crystal	symmetry	theory	result	measured
WRuRhPt	#47	r2SCAN	energy above the convex hull 78 meV per atom; cohesion energy 6.54 eV atom⁻¹; density of states at the Fermi level 0.76 per eV per atom; γ_band 7.20 mJ/(mol K²); density ρ 16.8 g/cm3; formation energy E_f calculated with spin–orbit coupling (SOC) -0.186 eV atom⁻¹	-
SrCu2Al	#160	r2SCAN	energy above the convex hull 79 meV per atom; cohesion energy 3.47 eV atom⁻¹; density of states at the Fermi level 0.43 per eV per atom; γ_band 4.08 mJ/(mol K²); density ρ 4.65 g/cm3	-
Ni3RuAl4	#123	r2SCAN	energy above the convex hull 32 meV per atom; cohesion energy 5.02 eV atom⁻¹; density of states at the Fermi level 0.41 per eV per atom; γ_band 7.68 mJ/(mol K²); density ρ 6.56 g/cm3	-
NbMo4	I4/m	PBEsol+DMFT	electronic specific-heat coefficient γ 6.535 mJ/(mol K²)	Nb0.2Mo0.8 (alloy, bcc, Im-3m): Sommerfeld coefficient = 1.49 mJ/(mol K²)
Ni2TiAl	Fm-3m	PBEsol+DMFT	electronic specific-heat coefficient γ 9.936 mJ/(mol K²)	Sommerfeld coefficient = 13.368 mJ/(mol K²) (Heusler)
LaAg8Te6	#148	r²SCAN+rVV10	energy above the convex hull 44 meV per atom; cohesion energy 3.32 eV atom⁻¹; density of states at the Fermi level 0.35 per eV per atom; γ_band 12.4 mJ/(mol K²); density ρ 7.47 g/cm3; formation energy E_f calculated with spin–orbit coupling (SOC) -0.347 eV atom⁻¹	-
ZrMo2N3	#123	PBEsol+DMFT	electronic specific-heat coefficient γ 11.976 mJ/(mol K²)	-
TiGe	#187	PBEsol+DMFT	electronic specific-heat coefficient γ 18.124 mJ/(mol K²)	-